Computed values

r2SCAN meta-GGA run on SrTeO3 in P21/c finished: mass density = 5.09 g cm⁻³, energy relative to the most stable decomposition products = -11 meV/atom, crystal binding energy relative to isolated atoms = 4.62 eV atom⁻¹; vs observed: SrTeO3 (phase not stated): density = 4.82 g/cm³
r2SCAN+rVV10 run on Li3Ag9Au4Te8 in C2 finished: mass density = 8.39 g cm⁻³, energy relative to the most stable decomposition products = 17 meV/atom
DFT (PBEsol) run on Nd2ZnVO6 in P4/mmm finished: mass density = 7.308 g cm⁻³, mean nearest-neighbor separation = 2.027 Å, lattice parameter along the a axis = 3.819 Å, unit-cell parameter c = 7.802 Å, avg. NN distance at the V site (6 neighbors) = 1.883 Å
DFT (PBE) run on AgInSe2 in R-3m finished: mass density = 6.86 g cm⁻³, energy relative to the most stable decomposition products = 101 meV/atom, crystal binding energy relative to isolated atoms = 2.84 eV atom⁻¹, density of states at the Fermi energy = 0.35 per eV per atom; vs observed: AgInSe2 (I-42d): cohesive energy = 3.122 eV per atom (heat of atomization); AgInSe2 (chalcopyrite, I-42d): density = 5.81 g/cm³ (X-ray)
r2SCAN+rVV10 run on Cs2AgAuCl6 in C2221 finished: mass density = 4.30 g cm⁻³, energy relative to the most stable decomposition products = 126 meV/atom, crystal binding energy relative to isolated atoms = 2.90 eV atom⁻¹
r2SCAN+rVV10 run on Au2SbS2 in C2/m finished: mass density = 7.95 g cm⁻³, energy relative to the most stable decomposition products = 34 meV/atom, crystal binding energy relative to isolated atoms = 3.46 eV atom⁻¹
r2SCAN meta-GGA run on LiCo7 in Im-3m finished: mass density = 7.99 g cm⁻³, crystal binding energy relative to isolated atoms = 4.30 eV atom⁻¹, density of states at the Fermi energy = 0.60 per eV per atom
r2SCAN meta-GGA run on Sr4ZnOS4 in R-3m, nonmagnetic calculation finished: mass density = 3.79 g cm⁻³, crystal binding energy relative to isolated atoms = 4.51 eV atom⁻¹, density of states at the Fermi energy = 0.079 per eV per atom
DFT (PBEsol) run on ordered In0.5Al0.5P in P3m1 finished: mass density = 3.710 g cm⁻³, mean nearest-neighbor separation = 2.412 Å, lattice parameter along the a axis = 3.999 Å, unit-cell parameter c = 6.585 Å, avg. NN distance at the In site (4 neighbors) = 2.511 Å
r2SCAN+rVV10 run on AcSn2IBr6 in P21/m finished: mass density = 5.34 g cm⁻³, energy relative to the most stable decomposition products = 24 meV/atom, crystal binding energy relative to isolated atoms = 3.50 eV atom⁻¹
r2SCAN meta-GGA run on HgTa2O6 in P42/mnm finished: mass density = 9.54 g cm⁻³, energy relative to the most stable decomposition products = 53 meV/atom, crystal binding energy relative to isolated atoms = 6.18 eV atom⁻¹
r2SCAN+rVV10 run on Ba3Ga2O5Br2 in I4/mmm finished: mass density = 6.10 g cm⁻³, energy relative to the most stable decomposition products = 78 meV/atom, crystal binding energy relative to isolated atoms = 5.03 eV atom⁻¹
r2SCAN+rVV10 run on LiTl2TaTe4 in I-42m finished: mass density = 7.11 g cm⁻³, crystal binding energy relative to isolated atoms = 3.57 eV atom⁻¹
r2SCAN meta-GGA run on Pd6SiTe2 in P-62m finished: mass density = 9.86 g cm⁻³, energy relative to the most stable decomposition products = 63 meV/atom, crystal binding energy relative to isolated atoms = 4.19 eV atom⁻¹, density of states at the Fermi energy = 0.33 per eV per atom
r2SCAN meta-GGA run on Sc2NCl in R-3m finished: mass density = 3.86 g cm⁻³, energy relative to the most stable decomposition products = 120 meV/atom, crystal binding energy relative to isolated atoms = 5.38 eV atom⁻¹, density of states at the Fermi energy = 0.37 per eV per atom
r2SCAN+rVV10 run on 4H-SnS2 finished: mass density = 4.38 g cm⁻³, energy relative to the most stable decomposition products = -86 meV/atom, crystal binding energy relative to isolated atoms = 3.73 eV atom⁻¹; vs observed: SnS2 (P-3m1): cohesive energy = 3.49 eV per atom (heats of formation); SnS2 (α): density = 4.5 g/cm³